DFT results

ordered Mg0.5Cd0.5Te in I-42d, small hole polaron | r2SCAN+rVV10 (remark: no self-trapped carrier was found) | trapping energy: 0.00 eV